DFT results

DFT-r2SCAN gives LaYRhGa [Amm2] a unscreened plasma energy of free electrons of 3.49 eV, a least unscreened plasma energy over polarisations of 2.78 eV, a lowest plasmon of 12.06 eV, a sunlight absorbed by an opaque piece of 45 %, a daylight through a 10 nm film of 27 % and a width of hyperbolic range of 0.00 eV.